Simulation summary

Calculations on Ba6Au5As [Immm] with DFT (r2SCAN) yield a unscreened plasma energy of free electrons of 2.71 eV, a least unscreened plasma energy over polarisations of 2.50 eV, a lowest plasmon of 9.31 eV, a plasmonic quality −ε1/ε2 at 633 nm of 0.23, a sunlight absorbed by an opaque piece of 53 % and a daylight through a 10 nm film of 48 %.
Calculations on Ca2Rh3PtSb4 [P-4m2, #115] with DFT (r2SCAN) yield a unscreened plasma energy of free electrons of 4.32 eV, a least unscreened plasma energy over polarisations of 2.89 eV, a lowest plasmon of 15.92 eV, a plasmonic quality −ε1/ε2 at 633 nm of 0.42, a sunlight absorbed by an opaque piece of 42 % and a daylight through a 10 nm film of 45 %.
With DFT (r2SCAN), we obtain for La2Zn5Al3 [Ibam, #72] a unscreened plasma energy of free electrons of 4.60 eV, a least unscreened plasma energy over polarisations of 4.47 eV, a lowest plasmon of 13.00 eV, a sunlight absorbed by an opaque piece of 40 %, a daylight through a 10 nm film of 21 % and a width of hyperbolic range of 0.00 eV.
Calculations on TaNbC2 [R-3m] with DFT (r2SCAN) yield a unscreened plasma energy of free electrons of 7.29 eV, a least unscreened plasma energy over polarisations of 6.83 eV, a lowest plasmon of 18.35 eV, a plasmonic quality −ε1/ε2 at 633 nm of 0.67, a sunlight absorbed by an opaque piece of 34 % and a daylight through a 10 nm film of 45 %.
Calculations on PdPt2 [I4/mmm, #139] with DFT (r2SCAN) yield a unscreened plasma energy of free electrons of 7.64 eV, a least unscreened plasma energy over polarisations of 7.51 eV, a plasmonic quality −ε1/ε2 at 633 nm of 1.1, a sunlight absorbed by an opaque piece of 21 %, a daylight through a 10 nm film of 19 % and a width of hyperbolic range of 0.00 eV.
With DFT (r2SCAN), we obtain for Pd8Al2Sb [C2/m, #12] a unscreened plasma energy of free electrons of 5.10 eV, a least unscreened plasma energy over polarisations of 4.56 eV, a plasmonic quality −ε1/ε2 at 633 nm of 0.39, a sunlight absorbed by an opaque piece of 36 %, a daylight through a 10 nm film of 30 % and a width of hyperbolic range of 0.00 eV.
With DFT (r2SCAN), we obtain for Y6Ag5Zn [Cmmm, #65] a unscreened plasma energy of free electrons of 3.93 eV, a least unscreened plasma energy over polarisations of 3.86 eV, a lowest plasmon of 11.57 eV, a plasmonic quality −ε1/ε2 at 633 nm of 0.40, a sunlight absorbed by an opaque piece of 40 % and a daylight through a 10 nm film of 48 %.
With DFT (r2SCAN), we obtain for BaSrBiO4 [I4mm, #107] a unscreened plasma energy of free electrons of 2.86 eV, a least unscreened plasma energy over polarisations of 0.14 eV, a lowest plasmon of 1.66 eV, an interband onset of 2.74 eV, a width of clear window above plasmon of 1.08 eV and a sunlight absorbed by an opaque piece of 67 %.
Calculations on MgZr2Rh4Zn [R-3m, #166] with DFT (r2SCAN) yield a unscreened plasma energy of free electrons of 3.21 eV, a lowest plasmon of 13.74 eV, a plasmonic quality −ε1/ε2 at 633 nm of 0.18, a sunlight absorbed by an opaque piece of 43 %, a daylight through a 10 nm film of 34 % and a width of hyperbolic range of 0.00 eV.
With r²SCAN+rVV10, we obtain for La4IrSe2S [P2/m, #10] a unscreened plasma energy of free electrons of 2.55 eV, a least unscreened plasma energy over polarisations of 2.03 eV, a lowest plasmon of 11.67 eV, a sunlight absorbed by an opaque piece of 64 %, a daylight through a 10 nm film of 64 % and a width of hyperbolic range of 0.00 eV.
Calculations on DyPd2Si [Pnma, #62] with DFT (r2SCAN) yield a unscreened plasma energy of free electrons of 2.46 eV, a least unscreened plasma energy over polarisations of 1.93 eV, a lowest plasmon of 15.45 eV, a sunlight absorbed by an opaque piece of 46 %, a daylight through a 10 nm film of 24 % and a width of hyperbolic range of 0.00 eV.
Calculations on Th6C3N2H [C2/m, #12] with DFT (r2SCAN) yield a unscreened plasma energy of free electrons of 3.66 eV, a least unscreened plasma energy over polarisations of 3.38 eV, a lowest plasmon of 15.18 eV, a sunlight absorbed by an opaque piece of 49 %, a daylight through a 10 nm film of 47 % and a width of hyperbolic range of 0.00 eV.
Calculations on CoIr5Ga4 [P4/mmm] with DFT (r2SCAN) yield a unscreened plasma energy of free electrons of 4.01 eV, a least unscreened plasma energy over polarisations of 3.42 eV, a lowest plasmon of 20.27 eV, a sunlight absorbed by an opaque piece of 46 %, a daylight through a 10 nm film of 23 % and a width of hyperbolic range of 0.00 eV.
With DFT (r2SCAN), we obtain for BaNiN [P4/mmm, #123] a unscreened plasma energy of free electrons of 4.24 eV, a least unscreened plasma energy over polarisations of 2.27 eV, a lowest plasmon of 9.04 eV, a plasmonic quality −ε1/ε2 at 633 nm of 0.15 and a sunlight absorbed by an opaque piece of 58 %.
With DFT (r2SCAN), we obtain for CaYAg6 [Pm-3, #200] a unscreened plasma energy of free electrons of 4.02 eV, a lowest plasmon of 0.96 eV, a width of clear window above plasmon of 0.00 eV, a plasmonic quality −ε1/ε2 at 633 nm of 0.17, a sunlight absorbed by an opaque piece of 43 % and a daylight through a 10 nm film of 22 %.
Calculations on Sr2CaAuN [P4/mmm, #123] with r²SCAN+rVV10 yield a unscreened plasma energy of free electrons of 3.26 eV, a least unscreened plasma energy over polarisations of 3.15 eV, a lowest plasmon of 9.28 eV, a sunlight absorbed by an opaque piece of 54 %, a daylight through a 10 nm film of 70 % and a width of hyperbolic range of 0.00 eV.
Calculations on Ti2Fe3Si [P6_3/mmc, #194] with DFT (r2SCAN) yield a unscreened plasma energy of free electrons of 2.72 eV, a least unscreened plasma energy over polarisations of 2.17 eV, a lowest plasmon of 19.08 eV, a sunlight absorbed by an opaque piece of 39 %, a daylight through a 10 nm film of 17 % and a width of hyperbolic range of 0.00 eV.
Calculations on TaNiRhPd [Pmmm] with DFT (r2SCAN) yield a unscreened plasma energy of free electrons of 2.94 eV, a least unscreened plasma energy over polarisations of 2.79 eV, a lowest plasmon of 9.37 eV, a sunlight absorbed by an opaque piece of 40 %, a daylight through a 10 nm film of 9 % and a width of hyperbolic range of 0.00 eV.
Calculations on La5MgIn6 [Immm] with DFT (r2SCAN) yield a unscreened plasma energy of free electrons of 2.83 eV, a least unscreened plasma energy over polarisations of 2.32 eV, a lowest plasmon of 11.45 eV, a plasmonic quality −ε1/ε2 at 633 nm of 0.13, a sunlight absorbed by an opaque piece of 39 % and a daylight through a 10 nm film of 19 %.
Calculations on PaPdP2 [I4/mmm] with DFT (r2SCAN) yield a unscreened plasma energy of free electrons of 2.79 eV, a least unscreened plasma energy over polarisations of 0.99 eV, a lowest plasmon of 17.47 eV, a sunlight absorbed by an opaque piece of 46 %, a daylight through a 10 nm film of 22 % and a width of hyperbolic range of 0.12 eV.
Calculations on Sr2Pd5Ga5 [Pmmm, #47] with DFT (r2SCAN) yield a unscreened plasma energy of free electrons of 4.69 eV, a least unscreened plasma energy over polarisations of 4.06 eV, a lowest plasmon of 12.91 eV, a plasmonic quality −ε1/ε2 at 633 nm of 0.82, a sunlight absorbed by an opaque piece of 32 % and a daylight through a 10 nm film of 40 %.
With r²SCAN+rVV10, we obtain for ikunolite (Bi4S3) [R-3m] a unscreened plasma energy of free electrons of 1.59 eV, a least unscreened plasma energy over polarisations of 0.85 eV, a lowest plasmon of 16.88 eV, a sunlight absorbed by an opaque piece of 56 %, a daylight through a 10 nm film of 31 % and a width of hyperbolic range of 0.00 eV.
With DFT (r2SCAN), we obtain for BaCu2P2 [I4/mmm, #139] a unscreened plasma energy of free electrons of 2.40 eV, a least unscreened plasma energy over polarisations of 1.97 eV, a lowest plasmon of 14.20 eV, a sunlight absorbed by an opaque piece of 58 %, a daylight through a 10 nm film of 30 % and a width of hyperbolic range of 0.18 eV.
Calculations on MoAgZn2 [P4/mmm, #123] with DFT (r2SCAN) yield a unscreened plasma energy of free electrons of 5.94 eV, a least unscreened plasma energy over polarisations of 5.33 eV, a lowest plasmon of 14.72 eV, a sunlight absorbed by an opaque piece of 39 %, a daylight through a 10 nm film of 19 % and a width of hyperbolic range of 0.00 eV.